| Crystal | Symmetry | Functional | Result |
|---|---|---|---|
| V2MoGe2 | P4/mbm | PBEsol | unit cell volume (Z = 2) 141.0 Å³ |
| Ca2CrWO8 | I-4m2 | PBE | volume of the unit cell 357.6 Å³; number of atoms in the cell 24 |
| CrGeF6 | R-3 | r2SCAN | volume of the conventional unit cell (hexagonal axes) 301.3 Å³; number of formula units Z 3; volume per atom 12.55 Å³ |
| Cu2InGaO4 | P-3m1 | PET-MAD-S 1.6 (machine-learned potential) | cell volume 98.15 Å³; number of formula units Z 1 |